Computed values

Formula & Symmetry & Case & Theory & Remark & Result \\
\hline
LiGaAl$_2$O$_2$N$_2$ & Pmc2$_1$, no. 26 & - & hybrid DFT (HSE06) & - & atomic volume 10.5 Å^3/atom \\
Heusler NbRu$_2$Al & - & substitutional Cd on the Al site, 1-in-8 replacement & rVV10 & doubtful: it includes the strain energy of another functional's geometry & ΔE$_{sub}$ 2.52 eV \\
Hg$_2$ZnS$_3$ & P3m1, no. 156 & electrons in the conduction band & HSE06 + SOC & - & peak relaxation-time-normalized power factor at 300 K 1.3 ×10¹⁰ W/(m K² s); peak relaxation-time-normalized power factor at 600 K 3.5 ×10¹⁰ W/(m K² s); peak relaxation-time-normalized power factor at 900 K 6.3 ×10¹⁰ W/(m K² s) \\
Cu2CrS4 & I-42m & - & DFT (r2SCAN) & - & ordinary refractive index 3.164; refractive index for polarisation parallel to the c-axis 2.629 \\